Simulation summary

We ran r2SCAN+U on LiCr(PO4)F (P-1) and found that its me* is 2.90 mₑ.
When Na3AsSe3 (P213) is calculated with r2SCAN+rVV10, the me* is 6.30 mₑ.
We ran r2SCAN on In5GaP4As2 (P1) and found that its me* is 0.06 mₑ.
We ran r2SCAN+U on Zn2WO4 (C2/c) and found that its me* is 0.95 mₑ.
When B4Se4ClF3 (Amm2) is calculated with MGGAC, the me* is 0.74 mₑ.
We ran HSE06 on RbIrTe2 (P-3m1) and found that its me* is 0.29 mₑ.
We ran r2SCAN+rVV10 on tetragonal potassium hexachlorostannate(IV) (P4/mnc) and found that its me* is 0.62 mₑ.
We ran r2SCAN+U on SrNi2V2O8·2H2O (C2/m) and found that its me* is 16.00 mₑ.
When titanium orthosilicate (F-43m) is calculated with mBEEF, the me* is 3.48 mₑ.
When orthorhombic Sr2Si (Pnma) is calculated with r2SCAN, the me* is 0.25 mₑ.
We ran r2SCAN+rVV10 on RbAg2CuSe2 (Pnnm) and found that its me* is 0.70 mₑ.
When CaPbSeS (P4mm) is calculated with PBEsol, the me* is 0.12 mₑ.
We ran r2SCAN on NaSr2AlP3 (C2/m) and found that its me* is 0.55 mₑ.
When BaZr(IO3)6 (P-1) is calculated with r2SCAN, the me* is 2.10 mₑ.
When SrAu2S4 (I41/a) is calculated with r2SCAN, the me* is 1.10 mₑ.
We ran PBEsol on AgZn2AlSeS3 (Cm) and found that its me* is 0.17 mₑ.